Within r2SCAN meta-GGA, Co$_5$Ni$_6$Pt (Cmmm, #65) is found to have a log moment slope with log volume of 0.54 and a hydrostatic bulk modulus of 221 GPa.
MnRuIrGe (F$\bar{4}$3m, #216) was studied in r2SCAN meta-GGA, where its log moment slope with log volume equals 0.43 and its hydrostatic bulk modulus equals 238 GPa.